Computed values

* tetragonal MoCuFeAl [P4mm]: PBEsol+DMFT electronic specific-heat coefficient γ 7.188 mJ/(mol K²)
* cubic Mg7Bi [Fm-3m]: DFT (r2SCAN) distance to the convex hull 61 meV/atom, cohesive energy 1.82 eV atom⁻¹, density of states at the Fermi energy 0.37 per eV per atom, unenhanced Sommerfeld coefficient γ 6.88 mJ/(mol K²), volumetric mass density 3.36 g/cc, heat of formation with spin-orbit effects included -0.030 eV atom⁻¹
* IrRh2CoAl4 [R-3m]: PBEsol+DMFT electronic specific-heat coefficient γ 9.888 mJ/(mol K²)
* monoclinic LaTaO4 [C2/c]: r2SCAN, quasi-harmonic to first order, at constant pressure, with the electrons' part, if any Cp(300 K) from r2SCAN 118.8 J/(mol K)
* monoclinic Na3DyCl6 [P2_1/c]: r2SCAN+rVV10 phonon entropy at 50 K 58 J/(mol K), phonon entropy at 100 K 152 J/(mol K), phonon entropy at 200 K 293 J/(mol K), phonon entropy at 298 K 385 J/(mol K), phonon entropy at 600 K 555 J/(mol K), phonon entropy at 1000 K 682 J/(mol K)
* orthorhombic V5Cr [Cmmm]: DFT (r2SCAN) distance to the convex hull 20 meV/atom, cohesive energy 4.45 eV atom⁻¹, density of states at the Fermi energy 1.30 per eV per atom, unenhanced Sommerfeld coefficient γ 18.42 mJ/(mol K²), volumetric mass density 6.56 g/cc
* Zr2TiNi2Pd2As4 [Pm]: DFT (r2SCAN) distance to the convex hull 50 meV/atom, cohesive energy 4.92 eV atom⁻¹, density of states at the Fermi energy 0.12 per eV per atom, unenhanced Sommerfeld coefficient γ 3.1 mJ/(mol K²), volumetric mass density 7.80 g/cc
* Ni3FeSn2(PO4)6 [R3]: r2SCAN+U distance to the convex hull 110 meV/atom, density of states at the Fermi energy 0.25 per eV per atom, unenhanced Sommerfeld coefficient γ 21.6 mJ/(mol K²), volumetric mass density 3.98 g/cc, heat of formation with spin-orbit effects included -2.034 eV atom⁻¹
* hexagonal DyCo(CN)6 [P6_3/mmc]: DFT (r2SCAN) heat capacity at constant volume (50 K) 53 J/(mol K), heat capacity at constant volume (100 K) 113 J/(mol K), heat capacity at constant volume (200 K) 195 J/(mol K), heat capacity at constant volume (298 K) 239 J/(mol K), heat capacity at constant volume (600 K) 288 J/(mol K), heat capacity at constant volume (1000 K) 315 J/(mol K)
* trigonal AuBi2 [P-3m1]: r2SCAN+rVV10 distance to the convex hull 11 meV/atom, cohesive energy 2.96 eV atom⁻¹, density of states at the Fermi energy 0.46 per eV per atom, unenhanced Sommerfeld coefficient γ 3.24 mJ/(mol K²), volumetric mass density 12.23 g/cc, heat of formation with spin-orbit effects included 0.006 eV atom⁻¹
* Sc3Ag2Sn4 [C2/m]: DFT (r2SCAN) distance to the convex hull 83 meV/atom, cohesive energy 3.84 eV atom⁻¹, density of states at the Fermi energy 0.43 per eV per atom, unenhanced Sommerfeld coefficient γ 9.09 mJ/(mol K²), volumetric mass density 6.68 g/cc, heat of formation with spin-orbit effects included -0.408 eV atom⁻¹
* Li4MoO5 [P-1]: r2SCAN+U, harmonic, at constant volume phonon heat capacity at 298 K in the harmonic approximation (r2SCAN+U) 185 J/(mol K)
* hexagonal YIrSb [P-62m]: DFT (r2SCAN) distance to the convex hull 46 meV/atom, cohesive energy 5.56 eV atom⁻¹, density of states at the Fermi energy 0.53 per eV per atom, unenhanced Sommerfeld coefficient γ 3.72 mJ/(mol K²), volumetric mass density 10.55 g/cc, heat of formation with spin-orbit effects included -0.953 eV atom⁻¹
* rhombohedral Zr2MnZn3 [R-3m]: PBEsol+DMFT electronic specific-heat coefficient γ 24.612 mJ/(mol K²)
* cubic Sr2Si: DFT (r2SCAN) lowest zone-centre optic mode frequency (negative when imaginary) 121.1 cm^-1, mean linear expansion coefficient α at 300 K 14.02 10⁻⁶/K, thermodynamic Grüneisen parameter γth at 300 K 1.213, Cp (300 K) 73.20 J/(mol K), S at 298.15 K 119.94 J/(mol K)
* orthorhombic Hf2ZrVZn2Ga2 [C222]: PBEsol+DMFT electronic specific-heat coefficient γ 22.424 mJ/(mol K²)
* Ti2FeRh [P4/mmm]: DFT (r2SCAN) distance to the convex hull 0.0 meV/atom, cohesive energy 5.43 eV atom⁻¹, density of states at the Fermi energy 0.58 per eV per atom, unenhanced Sommerfeld coefficient γ 5.44 mJ/(mol K²), volumetric mass density 7.55 g/cc
* tetragonal TaTe4 [P4/ncc]: r2SCAN+rVV10, harmonic r2SCAN ratio of the top to the bottom of the first phonon gap (1 if gapless) 1, zero-point energy (r2SCAN) 21.5 meV/atom, r2SCAN phonon entropy Sph(298 K) 210.0 J/(mol K)
* tetragonal Mg2Ga8Al [P4/mmm]: DFT (r2SCAN) distance to the convex hull 90 meV/atom, cohesive energy 2.70 eV atom⁻¹, density of states at the Fermi energy 0.35 per eV per atom, unenhanced Sommerfeld coefficient γ 9.0 mJ/(mol K²), volumetric mass density 5.26 g/cc
* tetragonal Sr2Pt4Al3Sn [P-4m2]: DFT (r2SCAN) distance to the convex hull 41 meV/atom, cohesive energy 5.04 eV atom⁻¹, density of states at the Fermi energy 0.45 per eV per atom, unenhanced Sommerfeld coefficient γ 10.6 mJ/(mol K²), volumetric mass density 9.35 g/cc, heat of formation with spin-orbit effects included -0.976 eV atom⁻¹
* orthorhombic CsCuHfSe3 [Cmcm]: r2SCAN, harmonic r2SCAN ratio of the top to the bottom of the first phonon gap (1 if gapless) 1, zero-point energy (r2SCAN) 22.4 meV/atom, r2SCAN phonon entropy Sph(298 K) 254.4 J/(mol K)
* orthorhombic ScCuAl [Imma]: DFT (r2SCAN) distance to the convex hull 35 meV/atom, cohesive energy 4.30 eV atom⁻¹, density of states at the Fermi energy 0.77 per eV per atom, unenhanced Sommerfeld coefficient γ 5.46 mJ/(mol K²), volumetric mass density 4.64 g/cc
* hexagonal Hf3IrAu2Al3 [P-62m]: DFT (r2SCAN) distance to the convex hull 0.0 meV/atom, cohesive energy 5.68 eV atom⁻¹, density of states at the Fermi energy 0.41 per eV per atom, unenhanced Sommerfeld coefficient γ 8.64 mJ/(mol K²), volumetric mass density 12.5 g/cc, heat of formation with spin-orbit effects included -0.849 eV atom⁻¹
* orthorhombic SrMnZr2N4 [Cmcm]: DFT (r2SCAN) distance to the convex hull 2 meV/atom, cohesive energy 5.89 eV atom⁻¹, density of states at the Fermi energy 0.16 per eV per atom, unenhanced Sommerfeld coefficient γ 3.04 mJ/(mol K²), volumetric mass density 5.94 g/cc